1. Rh<sub>2</sub>CoSn (space group I4/mmm), Sn-119 Moessbauer spectrometry: r²SCAN Sn isomer shift δ (vs. CaSnO<sub>3</sub> or SnO<sub>2</sub>) 1.31 mm/s, nuclear quadrupole splitting of Sn 0.13 mm/s, principal EFG component V<sub>zz</sub> at the Sn site -1.62 ×10²¹ V/m², electric field gradient asymmetry η at the tin nucleus 0.00
2. Mn<sub>3</sub>Sn (space group Pm-3n), Sn-119 Moessbauer spectrometry: r²SCAN Sn isomer shift δ (vs. CaSnO<sub>3</sub> or SnO<sub>2</sub>) 1.50 mm/s, nuclear quadrupole splitting of Sn -0.24 mm/s, principal EFG component V<sub>zz</sub> at the Sn site 2.89 ×10²¹ V/m², electric field gradient asymmetry η at the tin nucleus 0.25
3. Ti<sub>6</sub>PtSn (space group Pm-3), Sn-119 Moessbauer spectrometry: r²SCAN Sn isomer shift δ (vs. CaSnO<sub>3</sub> or SnO<sub>2</sub>) 1.57 mm/s, nuclear quadrupole splitting of Sn 0.00 mm/s
4. Ba<sub>2</sub>Ga<sub>2</sub>Sn (space group C2/m), Sn-119 Moessbauer spectrometry: r²SCAN Sn isomer shift δ (vs. CaSnO<sub>3</sub> or SnO<sub>2</sub>) 1.91 mm/s, nuclear quadrupole splitting of Sn 1.06 mm/s, principal EFG component V<sub>zz</sub> at the Sn site -12.7 ×10²¹ V/m²
5. Y<sub>5</sub>AgSn<sub>3</sub> (space group P6<sub>3</sub>/mcm), Sn-119 Moessbauer spectrometry: r²SCAN Sn isomer shift δ (vs. CaSnO<sub>3</sub> or SnO<sub>2</sub>) 1.78 mm/s
6. Zr<sub>2</sub>Rh<sub>5</sub>Sn (space group Pbam), Sn-119 Moessbauer spectrometry: r²SCAN Sn isomer shift δ (vs. CaSnO<sub>3</sub> or SnO<sub>2</sub>) 1.33 mm/s, nuclear quadrupole splitting of Sn -0.48 mm/s, principal EFG component V<sub>zz</sub> at the Sn site 5.30 ×10²¹ V/m², electric field gradient asymmetry η at the tin nucleus 0.75
7. ZrSn<sub>2</sub>O<sub>6</sub> (space group P-31m), Sn-119 Moessbauer spectrometry: r²SCAN Sn isomer shift δ (vs. CaSnO<sub>3</sub> or SnO<sub>2</sub>) 0.13 mm/s, nuclear quadrupole splitting of Sn -0.38 mm/s, principal EFG component V<sub>zz</sub> at the Sn site 4.59 ×10²¹ V/m², electric field gradient asymmetry η at the tin nucleus 0.00
8. RbNa<sub>3</sub>SnO<sub>4</sub> (space group I4<sub>1</sub>/a), Sn-119 Moessbauer spectrometry: r²SCAN Sn isomer shift δ (vs. CaSnO<sub>3</sub> or SnO<sub>2</sub>) 0.62 mm/s, nuclear quadrupole splitting of Sn -0.35 mm/s, principal EFG component V<sub>zz</sub> at the Sn site 3.92 ×10²¹ V/m², electric field gradient asymmetry η at the tin nucleus 0.67
9. Ag<sub>6</sub>AlSn (space group P4/mmm), Sn-119 Moessbauer spectrometry: r²SCAN Sn isomer shift δ (vs. CaSnO<sub>3</sub> or SnO<sub>2</sub>) 2.08 mm/s, nuclear quadrupole splitting of Sn -0.16 mm/s, principal EFG component V<sub>zz</sub> at the Sn site 1.90 ×10²¹ V/m², electric field gradient asymmetry η at the tin nucleus 0.00
10. PbSnV<sub>2</sub>O<sub>8</sub> (space group C2/m), Sn-119 Moessbauer spectrometry: r²SCAN Sn isomer shift δ (vs. CaSnO<sub>3</sub> or SnO<sub>2</sub>) 0.01 mm/s, nuclear quadrupole splitting of Sn -0.19 mm/s, principal EFG component V<sub>zz</sub> at the Sn site 2.01 ×10²¹ V/m², electric field gradient asymmetry η at the tin nucleus 0.86
11. 2H-SnS<sub>2</sub>, Sn-119 Moessbauer spectrometry: r²SCAN+rVV10 Sn isomer shift δ (vs. CaSnO<sub>3</sub> or SnO<sub>2</sub>) 1.08 mm/s, nuclear quadrupole splitting of Sn -0.08 mm/s, principal EFG component V<sub>zz</sub> at the Sn site 1.02 ×10²¹ V/m², electric field gradient asymmetry η at the tin nucleus 0.00
12. Co2SnP (space group Pmmn), 119Sn Mössbauer spectrum: r²SCAN Sn isomer shift δ (vs. CaSnO<sub>3</sub> or SnO<sub>2</sub>) 1.82 mm/s, nuclear quadrupole splitting of Sn -0.64 mm/s, principal EFG component V<sub>zz</sub> at the Sn site 7.43 ×10²¹ V/m², electric field gradient asymmetry η at the tin nucleus 0.45
13. Ti<sub>4</sub>Sn<sub>2</sub>C (space group I4/mmm), Sn-119 Moessbauer spectrometry: r²SCAN Sn isomer shift δ (vs. CaSnO<sub>3</sub> or SnO<sub>2</sub>) 1.75 mm/s, nuclear quadrupole splitting of Sn 0.21 mm/s, principal EFG component V<sub>zz</sub> at the Sn site -2.56 ×10²¹ V/m², electric field gradient asymmetry η at the tin nucleus 0.00
14. Er<sub>3</sub>CuSnS<sub>7</sub> (space group P6<sub>3</sub>), Sn-119 Moessbauer spectrometry: r²SCAN Sn isomer shift δ (vs. CaSnO<sub>3</sub> or SnO<sub>2</sub>) 1.38 mm/s, nuclear quadrupole splitting of Sn 0.30 mm/s, principal EFG component V<sub>zz</sub> at the Sn site -3.56 ×10²¹ V/m², electric field gradient asymmetry η at the tin nucleus 0.00
15. Au<sub>3</sub>Sn<sub>2</sub>Si (space group C2/c), Sn-119 Moessbauer spectrometry: r²SCAN Sn isomer shift δ (vs. CaSnO<sub>3</sub> or SnO<sub>2</sub>) 2.35 mm/s, nuclear quadrupole splitting of Sn 1.01 mm/s, principal EFG component V<sub>zz</sub> at the Sn site -12.1 ×10²¹ V/m², electric field gradient asymmetry η at the tin nucleus 0.19
16. Na<sub>8</sub>SnP<sub>4</sub> (space group Fd-3m), Sn-119 Moessbauer spectrometry: r²SCAN Sn isomer shift δ (vs. CaSnO<sub>3</sub> or SnO<sub>2</sub>) 1.54 mm/s, nuclear quadrupole splitting of Sn 0.00 mm/s